Computed values

NbRbS₃ (space group Cmc2₁) by DFT-r2SCAN → ρ 3.11 g cm⁻³, energy relative to the most stable decomposition products 9 meV per atom, E_coh 4.50 eV atom⁻¹
Co₃Fe₂Th (space group Cmmm) by DFT-r2SCAN → ρ 9.76 g cm⁻³, energy relative to the most stable decomposition products 150 meV per atom, E_coh 4.96 eV atom⁻¹, N(E_F) 0.71 per eV per atom
C₂TiW (space group R-3m) by DFT-r2SCAN → ρ 10.42 g cm⁻³, energy relative to the most stable decomposition products 110 meV per atom, E_coh 7.47 eV atom⁻¹, N(E_F) 0.29 per eV per atom
Bi₂Mg₆Pd (space group P-62m) by DFT-r2SCAN → ρ 5.37 g cm⁻³
Ru₂SrTe₅ (space group P-1) by DFT-r2SCAN → ρ 6.39 g cm⁻³, energy relative to the most stable decomposition products 181 meV per atom, E_coh 3.85 eV atom⁻¹
BaCuAgAs2 (space group I-4m2) by DFT-r2SCAN → ρ 6.93 g cm⁻³
Ag16Hg7AuGe8O32 (space group P1) by DFT-r2SCAN → ρ 7.76 g cm⁻³, energy relative to the most stable decomposition products 69 meV per atom, E_coh 3.50 eV atom⁻¹
NbV2B4 (space group Immm) by DFT-r2SCAN → ρ 6.19 g cm⁻³, energy relative to the most stable decomposition products 13 meV per atom, E_coh 6.64 eV atom⁻¹, N(E_F) 0.37 per eV per atom
non-crystalline Si₀.₆₇Al₀.₃₃OxNy (N/(N+O) = 0.37) by r2SCAN+rVV10 (remark: a learned potential made the glass) → mass density 2.85 g cm⁻³
Al₃MnV₁₂ (space group Pmmm) by DFT-r2SCAN → ρ 5.75 g cm⁻³
AlCd (space group P6₃/mmc) by r2SCAN+rVV10 → ρ 6.13 g cm⁻³, E_coh 2.47 eV atom⁻¹, N(E_F) 0.298 per eV per atom
As₂PSr (space group C2/m) by DFT-r2SCAN → ρ 4.56 g cm⁻³, energy relative to the most stable decomposition products 11 meV per atom, E_coh 3.47 eV atom⁻¹, N(E_F) 0.01 per eV per atom
non-crystalline Ge₁₁S₁₇.₉Sb₂₀Se₅₁.₁ by a learned potential → mass density 4.347 g cm⁻³, number density 33.387 atoms/nm³
non-crystalline HfO₂-Nb₂O₅-Y₂O₃ (18.2 mol% Nb₂O₅ and 7.5 mol% Y₂O₃, balance HfO₂) by r2SCAN+rVV10 (remark: a learned potential made the glass) → mass density 7.39 g cm⁻³
Bi17W3O33 (space group P1) by r2SCAN+U → ρ 9.01 g cm⁻³, energy relative to the most stable decomposition products 53 meV per atom
ThSn2 (space group Cmcm) by DFT-r2SCAN → ρ 9.09 g cm⁻³, energy relative to the most stable decomposition products -52 meV per atom, E_coh 4.74 eV atom⁻¹, N(E_F) 0.35 per eV per atom